At the rSCAN level, CsNa2SbSe4 (I-42m) (uniaxial strain ε = +1.6% along [100]) shows a computed VBM–CBM gap of 2.04 eV.
According to r²SCAN, Ba6IrAg2 (P2_1/c) has a mean net atomic charge of Ba from Bader analysis of 0.85 e, a mean net atomic charge of Ir from Bader analysis of -2.05 e and a mean net atomic charge of Ag from Bader analysis of -1.52 e.
According to r²SCAN, NiRhB (Fdd2) has a real part of the dielectric function at 633 nm of -2.0 and an optical dielectric constant (imaginary part, 633 nm) of 18.
According to r²SCAN, CsRbHfO3 (C2/c) has a hole effective mass mh* at 12° from [001] of 1.2 m_e and a hole eff. mass (12° from bc-plane normal) of 7.2 m_e.
According to r2SCAN+rVV10, Ba2MgScSe5 (Cmc2_1) has a Vzz(Mg) of 1.77 ×10²¹ V/m², a magnesium electric field gradient (EFG) asymmetry parameter of 0.14, a magnitude of the Mg quadrupole coupling constant of 8.49 MHz, a highest Mg NQR frequency of 2.54 MHz, a Vzz(Sc) of 1.96 ×10²¹ V/m² and a scandium electric field gradient (EFG) asymmetry parameter of 0.92.
According to r²SCAN, Sc3Ni2In4 (P-6) has a formation energy per atom of -0.54 eV/atom.
At the HSE level, Si3N4 (R-3) shows a computed VBM–CBM gap of 4.66 eV. In the lab, Si3N4 (amorphous) shows a band gap of 5.0 eV (approximate value).
At the HSE level, LaYbS3 (Cmcm) shows a size of the largest magnetic moment inside any ytterbium atomic sphere of 0.97 μB.